Formula	Space group	Functional	Result
GaSbSe	Cm	r²SCAN+rVV10	volume 29.4 Å³ per atom
Na2ThSb2	P-3m1	DFT-PBEsol	electron effective mass 0.50 m0